Simulation summary

hexagonal Co2As (P-62m, #189) was studied in DFT-r2SCAN, where its Re(ε) at 633 nm equals 5.1 and its imaginary dielectric function ε_2(633 nm) equals 24.

triclinic TiFeO3 (P1, #1) was studied in r2SCAN+U, where its C44 equals 55.7 GPa, its C55 equals 52.4 GPa, its C66 equals 76.7 GPa, its C14 equals 7.6 GPa, its C15 equals -9.7 GPa and its C16 equals 7.7 GPa.